First-principles data

r2SCAN meta-GGA predicts that Mg5Au3In in #193 has a distance to the convex hull of 45 meV atom⁻¹, a cohesive energy of 2.81 eV atom⁻¹, a density of states at the Fermi level of 0.24 per eV per atom, a band-structure Sommerfeld coefficient γ_band of 5.04 mJ/(mol K²), a density of 8.05 g/cm^3 and a spin-orbit-corrected formation energy per atom of -0.462 eV atom⁻¹. r2SCAN meta-GGA predicts that La3Rh in Pnma has a distance to the convex hull of 2 meV atom⁻¹, a cohesive energy of 4.78 eV atom⁻¹, a density of states at the Fermi level of 1.00 per eV per atom, a band-structure Sommerfeld coefficient γ_band of 9.40 mJ/(mol K²) and a density of 6.81 g/cm^3. r2SCAN meta-GGA gives Ca2Ir3PdGa4 in P-4m2 a distance to the convex hull of 0.0 meV atom⁻¹, a cohesive energy of 4.81 eV atom⁻¹, a density of states at the Fermi level of 0.35 per eV per atom, a band-structure Sommerfeld coefficient γ_band of 8.3 mJ/(mol K²), a density of 9.50 g/cm^3 and a spin-orbit-corrected formation energy per atom of -0.687 eV atom⁻¹. r2SCAN meta-GGA predicts that La5ScAg6 in #71 has a distance to the convex hull of 28 meV atom⁻¹, a cohesive energy of 3.65 eV atom⁻¹, a density of states at the Fermi level of 0.83 per eV per atom, a band-structure Sommerfeld coefficient γ_band of 23.4 mJ/(mol K²) and a density of 7.31 g/cm^3. r2SCAN meta-GGA gives Cr2SbS2 in #11 a distance to the convex hull of 108 meV atom⁻¹, a cohesive energy of 3.72 eV atom⁻¹, a density of states at the Fermi level of 0.28 per eV per atom, a band-structure Sommerfeld coefficient γ_band of 3.30 mJ/(mol K²), a density of 4.85 g/cm^3 and a spin-orbit-corrected formation energy per atom of -0.635 eV atom⁻¹. r2SCAN meta-GGA gives ZrTaRu in #63 a distance to the convex hull of 26 meV atom⁻¹, a cohesive energy of 7.11 eV atom⁻¹, a density of states at the Fermi level of 0.40 per eV per atom, a band-structure Sommerfeld coefficient γ_band of 2.79 mJ/(mol K²), a density of 11.74 g/cm^3 and a spin-orbit-corrected formation energy per atom of -0.461 eV atom⁻¹. r2SCAN meta-GGA gives Ti4V3 in #11 a distance to the convex hull of 8 meV atom⁻¹, a cohesive energy of 4.68 eV atom⁻¹, a density of states at the Fermi level of 0.87 per eV per atom, a band-structure Sommerfeld coefficient γ_band of 14.35 mJ/(mol K²) and a density of 5.04 g/cm^3. r2SCAN meta-GGA predicts that MgTi2MnRh2Al2 in #115 has a distance to the convex hull of 54 meV atom⁻¹, a cohesive energy of 4.67 eV atom⁻¹, a density of states at the Fermi level of 0.26 per eV per atom, a band-structure Sommerfeld coefficient γ_band of 4.96 mJ/(mol K²) and a density of 6.10 g/cm^3. r2SCAN meta-GGA predicts that ZnV2Se4 in #141 has a distance to the convex hull of 45 meV atom⁻¹, a cohesive energy of 3.90 eV atom⁻¹, a density of states at the Fermi level of 0.26 per eV per atom, a band-structure Sommerfeld coefficient γ_band of 4.20 mJ/(mol K²) and a density of 5.43 g/cm^3. r2SCAN meta-GGA gives TiBe3 in #166 a distance to the convex hull of 0.0 meV atom⁻¹, a cohesive energy of 4.26 eV atom⁻¹, a density of states at the Fermi level of 0.32 per eV per atom, a band-structure Sommerfeld coefficient γ_band of 3.08 mJ/(mol K²) and a density of 3.04 g/cm^3. As measured, TiBe3 (R-3m) has a density of 3.008 g/cm³ (X-ray density). r2SCAN+rVV10 gives Sr2MnSbSe5 in Cmc21 a distance to the convex hull of 59 meV atom⁻¹, a cohesive energy of 3.93 eV atom⁻¹, a density of states at the Fermi level of 0.36 per eV per atom, a band-structure Sommerfeld coefficient γ_band of 7.65 mJ/(mol K²), a density of 5.18 g/cm^3 and a spin-orbit-corrected formation energy per atom of -1.302 eV atom⁻¹. r2SCAN meta-GGA predicts that SrPdAgIn in #160 has a distance to the convex hull of 53 meV atom⁻¹, a cohesive energy of 3.29 eV atom⁻¹, a density of states at the Fermi level of 0.46 per eV per atom, a band-structure Sommerfeld coefficient γ_band of 4.32 mJ/(mol K²) and a density of 6.87 g/cm^3. r2SCAN meta-GGA gives Ca2Ir3PtGe4 in #115 a distance to the convex hull of 58 meV atom⁻¹, a cohesive energy of 5.38 eV atom⁻¹, a density of states at the Fermi level of 0.54 per eV per atom, a band-structure Sommerfeld coefficient γ_band of 12.7 mJ/(mol K²), a density of 10.5 g/cm^3 and a spin-orbit-corrected formation energy per atom of -0.694 eV atom⁻¹. r2SCAN meta-GGA predicts that PdCu2Zn4 in #139 has a distance to the convex hull of 93 meV atom⁻¹, a cohesive energy of 2.71 eV atom⁻¹, a density of states at the Fermi level of 0.30 per eV per atom, a band-structure Sommerfeld coefficient γ_band of 4.90 mJ/(mol K²) and a density of 8.19 g/cm^3. r2SCAN meta-GGA gives HfZr2AuN in #123 a distance to the convex hull of 91 meV atom⁻¹, a cohesive energy of 6.24 eV atom⁻¹, a density of states at the Fermi level of 0.53 per eV per atom, a band-structure Sommerfeld coefficient γ_band of 6.25 mJ/(mol K²), a density of 10.95 g/cm^3 and a spin-orbit-corrected formation energy per atom of -1.067 eV atom⁻¹. r2SCAN meta-GGA gives Ca2Pd3Al in #166 a distance to the convex hull of 0.0 meV atom⁻¹, a cohesive energy of 4.16 eV atom⁻¹, a density of states at the Fermi level of 0.41 per eV per atom, a band-structure Sommerfeld coefficient γ_band of 5.82 mJ/(mol K²) and a density of 6.26 g/cm^3.